Calculated properties

## VMn4Mo5 [P4/mmm]
DFT (PBEsol) results
ΔEf: 0.07 eV/atom

## SrPdP [P213]
DFT (r2SCAN) results
volume per atom: 22.1 Å3/atom

## IrGe [Pnma]
DFT (PBEsol) results
DOS within ~0.4 eV of EF: 0.527 states/eV per atom

## Pd3ZnSb8 [R-3]
DFT (r2SCAN) results
elastic modulus c11: 121 GPa
elastic modulus c12: 63.5 GPa
elastic modulus c13: 63.9 GPa
elastic modulus c33: 119 GPa
elastic modulus c44: 38.9 GPa
elastic modulus c14: 11.2 GPa